Simulation summary

NaAgCdGeSe₄ (I4̄, no. 82), [100] axis strained uniaxially by +1%; HSE06 hybrid DFT; min. optical phonon freq. at Γ (imag. as negative) 33.63 1/cm
CdHgVO₄ (Cm, no. 8); DFT (PBEsol); min. optical phonon freq. at Γ (imag. as negative) 71.57 1/cm